First-principles data

Calculations on VS₃ (space group P2₁/m, no. 11) (T/K = 300) with r²SCAN+rVV10 yield a lattice thermal conductivity within one 100 nm grain (a) of 6.9 W/(m K), a lattice thermal conductivity within one 100 nm grain (b) of 9.1 W/(m K) and a lattice thermal conductivity within one 100 nm grain (c) of 0.75 W/(m K).
With r²SCAN+rVV10 shifted to the HSE06 gap, we obtain for K₂HfBr₆ (space group P2₁/c, no. 14) an onset of direct absorption at 1 per μm of 4.61 eV, a calculated onset above band gap of 0.08 eV, an onset of direct absorption at 10 per μm of 4.71 eV, a direct absorption at 589 nm of 0.00 per μm and an efficiency of an ideal solar cell 0.5 μm thick by direct absorption of 0.0 %.
With r²SCAN, we obtain for HfTe₃ (space group P2₁/m, no. 11) an electron phonon coupling lambda of 0.77, a three lowest branches share of lambda of 19 %, a superconducting temperature of 3.4 K, a superconducting temperature anisotropic of 6.3 K, a superconducting temperature by McMillan's formula of 3.7 K and a superconducting temperature by Allen and Dynes formula of 3.9 K.
With PBEsol, we obtain for the (131) surface of MgZr4N6 (space group C2/m) a surface energy of 1.3 J/m2.
Calculations on alpha-quartz GeO₂ (space group P3₁21, no. 152) (uniaxial [0001] strain of -3%, laterally clamped) with HSE06+BSE yield a binding energy of the lowest direct exciton of 0.783 eV and a refractive index at 589 nm with excitons of 1.808. In the lab, unstrained GeO2 (quartz, P3121) shows a refractive index of 1.735.
Calculations on YTiPt₆ (space group P4/mmm, no. 123) with r²SCAN yield a states at Fermi level with spin-orbit coupling of 0.46 per eV per atom and a cohesive energy with spin-orbit coupling of 5.92 eV/atom.
Calculations on Pt2AgAu (space group C2/m) with r²SCAN yield a calculated band gap with spin-orbit coupling of 0.00 eV.
Calculations on LaAu2InAl (space group P4/nmm) with r²SCAN yield a plasma frequency of 5.05 eV, a rms Fermi velocity of 6.27 ×10⁵ m/s, a resistivity times mean free path of 13.0 ×10⁻¹⁶ Ω m², a lowest plasma frequency of 4.39 eV, a highest plasma frequency of 5.35 eV and a resistivity times mean free path along best axis of 11.4 ×10⁻¹⁶ Ω m².
Calculations on Al₂InGa₂As₅ (space group Cm, no. 8) with HISS yield an electron effective mass of 0.11 m_e.
With PBEsol, we obtain for ScPdGa (space group P-6m2) a bulk modulus of 113 GPa.
Calculations on Heusler MnCo₂Si (space group Fm-3m, no. 225) (under biaxial strain of -2% in the (111) plane) with PBEsol+DMFT yield a largest lasting moment of a d shell in the paramagnet of 3.212 μB and a largest instantaneous moment of a d shell of 3.428 μB.
Calculations on MgGa₂SiAs₄ (space group I-42m, no. 121) with r²SCAN (remark: signs depend on the cell's orientation) yield a second-harmonic coefficient (d14) of -95.9 pm/V.